[optB86b-vdW] SiC2F8 (C2, #5): heat of formation = -1.93 eV/atom
[r2SCAN+SOC] TiV2Se4 (C2/m): V orbital moment for magnetization along the b axis = -0.024 μB
[r2SCAN] Ti4VSiSb2 (I4/mcm, #140): volume = 16.9 Å³/atom
[r2SCAN+U+rVV10] ScTe2 (Immm, #71): four-phonon contribution to the total scattering rate of heat-carrying phonons at room temperature (BTE, r2SCAN+U) = 5.5 %, phonon mean free path at 50% cumulative lattice thermal conductivity at room temperature (BTE, r2SCAN+U) = 21.1 nm, ΔκL/κL on enriching every element to a single isotope (T = 300 K, r2SCAN+U+vdW) = 1.2 %